amorphous Ge16Se84 by r²SCAN (remark: a learned potential made the glass) → low-frequency dielectric constant 8.010
amorphous Ge40Zr40Hf20 oxide by r²SCAN (remark: a learned potential made the glass) → low-frequency dielectric constant 15.353
Hf₀.₅₇Al₀.₂₃Mg₀.₂O₁.₆₈₅ glass by r²SCAN (remark: a learned potential made the glass) → low-frequency dielectric constant 15.2
Ge₀.₁₅Te₀.₂₉Se₀.₁₆S₀.₄ glass by r²SCAN+rVV10 (remark: a learned potential made the glass) → εs 14.9